First-principles data

formula  symmetry  theory  calculated band-gap energy [eV]  observed
LiFeMoO4Cl  P21/m  hybrid DFT (HSE06)  2.85  -
Ge₂SiO₆  Ibam  hybrid DFT (HSE06)  5.90  -
Sr3Lu4O9  R3  hybrid DFT (HSE06)  4.97  -
manganese selenate  Cmcm  hybrid DFT (HSE06)  3.66  -
orthorhombic bismuth metasilicate  Cmc2₁  hybrid DFT (HSE06)  4.06  -
W3Te4S2  P3m1  hybrid DFT (HSE06)  0.00  -
K₂AgP  Cmcm  hybrid DFT (HSE06)  1.83  -
chalcopyrite zinc germanium arsenide  -  r2SCAN+rVV10  0.67  band gap 1.16 eV (chalcopyrite)